Calculated properties

* As4 Hf2 Ni2 Pd2 Ti1 in Pm: r²SCAN unit cell volume 181.6 Å³, number of atoms in the cell 11, volume per atom 16.51 Å³
* ZrHfN2 in P-6m2: PET-OMat-S (machine-learned potential) unit cell volume (4 atoms) 47.75 Å³
* C1 Os1 W2 in R-3m: r²SCAN unit cell volume (hexagonal axes) 155.8 Å³, number of formula units Z 3
* zinc telluride (ZnTe) in P42/mnm: bond-order (force field) unit cell volume 236.1 Å³, number of formula units Z 4, volume per atom 29.52 Å³
* Pt3 Sc2 Zn3 Zr1 in Amm2: LDA unit cell volume (Z = 2) 297.0 Å³
* Cu2 In1 O4 Sc1 in P2/m: SevenNet-0 (machine-learned potential) unit cell volume (Z = 1) 109.5 Å³
* Cd1 O4 Ti1 Tl2 in I-4: r²SCAN unit cell volume (Z = 2) 295.7 Å³, volume per atom 18.48 Å³
* α-Sm in R-3m: AM05 unit cell volume (hexagonal axes, 9 atoms) 290.3 Å³
* Br2 Cl2 Ti1 in P2: PET-MAD-S 1.6+D3(BJ) (machine-learned potential) unit cell volume (Z = 2) 273.7 Å³
* Rb2LiNiF6 in I4/mmm: r2SCAN+U unit cell volume 270.8 Å³, number of formula units Z 2
* Ag1 Br4 H2 Rb1 in I222: PET-MAD-S 1.6+D3(BJ) (machine-learned potential) unit cell volume (Z = 2) 431.5 Å³, volume per atom 26.97 Å³
* zinc metasilicate ilmenite: HSE06 unit cell volume (hexagonal axes) 269.1 Å³, number of atoms in the cell 30
* alpha-beryllium oxide: revPBE+D3 unit cell volume 27.24 Å³, number of atoms in the cell 4
* potassium hexachloroniobate(V) (KNbCl6) in C2/c: r2SCAN+rVV10 unit cell volume 827.2 Å³, number of atoms in the cell 32
* Nb6 V1 Zn1 in I4/mmm: r²SCAN unit cell volume 272.8 Å³, number of formula units Z 2
* Al2 La1 Lu1 O6 in Fm-3m: PET-OMat-S (machine-learned potential) unit cell volume 421.0 Å³, number of atoms in the cell 40, volume per atom 10.52 Å³
* ZrTiZn in P4/mmm: optB86b-vdW unit cell volume 108.0 Å³, number of formula units Z 2
* Ag2 Mg1 O2 in P-3m1: r²SCAN unit cell volume 968.0 Å³, number of atoms in the cell 80
* beta-molybdenum digermanide: PET-MAD-S 1.6 (machine-learned potential) unit cell volume 90.14 Å³, number of formula units Z 2
* N1 Sb3 Zr5 in P63/mcm: r²SCAN unit cell volume 354.6 Å³, number of formula units Z 2, volume per atom 19.70 Å³
* Be1 O5 Si1 Sn1 in P21/m: r²SCAN unit cell volume (16 atoms) 187.8 Å³, volume per atom 11.74 Å³
* Al1 Cu4 Sc1 Si1 Ti1 in P4/mmm: LAK unit cell volume (Z = 1) 112.3 Å³
* Al1 Au4 Ga1 in Pmc21: HSE06 unit cell volume 202.1 Å³, number of formula units Z 2
* Cu3Au-type Pt3Sn: PBEsol unit cell volume (Z = 1) 64.28 Å³, volume per atom 16.07 Å³